With r²SCAN + SOC, we obtain for bismuthinite (Bi2S3) (Pnma) (remark: The undoped crystal's own electrons and holes change the coefficient by 10 μV/K or more up to 10¹⁸ per cm³ at 900 K, and the second set's often at heavier doping and lower temperature too. Those values hang on the gap, and on giving electrons and holes the same relaxation time. r2SCAN usually makes a gap too narrow) a Seebeck coefficient Sa of the undoped material at 600 K of -664 uV/K, a Seebeck coefficient Sa of the undoped material at 900 K of -440 uV/K, an intrinsic Sbb(600 K) of -361 uV/K, an intrinsic Sbb(900 K) of -325 uV/K, an intrinsic Seebeck coefficient along the c axis at 600 K of -210 uV/K and an intrinsic Seebeck coefficient along the c axis at 900 K of -158 uV/K.

With HSE06 + SOC, we obtain for Nb2O3 (C2/c) a Seebeck coefficient S of the undoped material at 300 K along the principal axis of lowest conductivity of 3 uV/K, a Seebeck coefficient S of the undoped material at 600 K along the principal axis of lowest conductivity of 0 uV/K and a Seebeck coefficient S of the undoped material at 900 K along the principal axis of lowest conductivity of -4 uV/K.

Calculations on CuZn2AlSe4 (I-42m, No. 121) with r²SCAN + SOC yield a Seebeck coefficient S of the undoped material at 900 K of -660 uV/K.

Calculations on Tl2O (R-3m) with r²SCAN + SOC (remark: The undoped crystal's own electrons and holes change the coefficient by 10 μV/K or more up to 10¹⁸ per cm³ at 600 K and up to 10¹⁹ at 900 K, and the second set's often at heavier doping and lower temperature too. Those values, of which some even have their sign reversed, hang on the gap, and on giving electrons and holes the same relaxation time. r2SCAN usually makes a gap too narrow. HSE06 gives these bands a gap of 0.89 eV) yield a Seebeck coefficient S of the undoped material at 600 K of -228 uV/K and a Seebeck coefficient S of the undoped material at 900 K of -168 uV/K.

Calculations on Zn2Sn2Sb3As (C2) with HSE06 + SOC yield a Seebeck coefficient S of the undoped material at 300 K along the principal axis of lowest conductivity of -515 uV/K, a Seebeck coefficient S of the undoped material at 600 K along the principal axis of lowest conductivity of -265 uV/K and a Seebeck coefficient S of the undoped material at 900 K along the principal axis of lowest conductivity of -168 uV/K.

With HSE06 + SOC, we obtain for TaRhGe (Pnma, No. 62) an intrinsic Seebeck coefficient along the c axis at 300 K of 10 uV/K, an intrinsic Seebeck coefficient along the c axis at 600 K of 8 uV/K and an intrinsic Seebeck coefficient along the c axis at 900 K of 4 uV/K.

Calculations on Cu2ZrS3 (C2/m, No. 12) with r²SCAN + SOC (remark: The undoped crystal's own electrons and holes change the coefficient by 10 μV/K or more up to 10¹⁸ per cm³ at 600 K and up to 10¹⁹ at 900 K, and the second set's often at heavier doping and lower temperature too. Those values, of which some even have their sign reversed, hang on the gap, and on giving electrons and holes the same relaxation time. r2SCAN usually makes a gap too narrow) yield a thermoelectric power of the undoped crystal along its lowest-resistivity direction at 600 K of -232 uV/K, a thermoelectric power of the undoped crystal along its lowest-resistivity direction at 900 K of -192 uV/K, a S (undoped, second-best conducting axis, 600 K) of -324 uV/K, a S (undoped, second-best conducting axis, 900 K) of -226 uV/K and a Seebeck coefficient S of the undoped material at 600 K along the principal axis of lowest conductivity of -257 uV/K.

With HSE06 + SOC, we obtain for Ba2Bi2S5 (C2/m, No. 12) a thermoelectric power of the undoped crystal along its lowest-resistivity direction at 900 K of 84 uV/K, a S (undoped, second-best conducting axis, 600 K) of 338 uV/K, a S (undoped, second-best conducting axis, 900 K) of 335 uV/K, a Seebeck coefficient S of the undoped material at 600 K along the principal axis of lowest conductivity of -903 uV/K and a Seebeck coefficient S of the undoped material at 900 K along the principal axis of lowest conductivity of -616 uV/K.

With r²SCAN + SOC, we obtain for As2Te2S (P-1, No. 2) (remark: The undoped crystal's own electrons and holes change the coefficient by 10 μV/K or more up to 10¹⁹ per cm³ at 600 K and up to 10²⁰ at 900 K, and the second set's often at heavier doping and lower temperature too. Those values, of which some even have their sign reversed, hang on the gap, and on giving electrons and holes the same relaxation time. r2SCAN usually makes a gap too narrow. HSE06 gives these bands a gap of 0.74 eV) a Seebeck coefficient S of the undoped material at 300 K of -381 uV/K, a Seebeck coefficient S of the undoped material at 600 K of -251 uV/K and a Seebeck coefficient S of the undoped material at 900 K of -213 uV/K.

With HSE06 + SOC, we obtain for BaLaCuSe3 (Cmcm) a Seebeck coefficient S of the undoped material at 900 K of -445 uV/K.

Calculations on Bi2GeSe4 (R-3m, No. 166) with HSE06 + SOC yield a Seebeck coefficient S of the undoped material at 300 K of -102 uV/K, a Seebeck coefficient S of the undoped material at 600 K of -22 uV/K and a Seebeck coefficient S of the undoped material at 900 K of 20 uV/K.

Calculations on Ge5SeS4 (C2/m, No. 12) with HSE06 + SOC yield a Seebeck coefficient S of the undoped material at 300 K of 137 uV/K, a Seebeck coefficient S of the undoped material at 600 K of 89 uV/K and a Seebeck coefficient S of the undoped material at 900 K of 68 uV/K.